Computed values

| compound | space group | case | method | diffusion barrier of magnesium vacancies along the easiest route [eV] |
|---|---|---|---|---|
| Mg3VO4 | Pm-3m | ion: Mg, by: vacancy, directions: 1 | r2SCAN+U (on a learned potential's structures, which DFT didn't relax again where its forces were small, with any size correction from that potential's own relaxations) | 1.76 |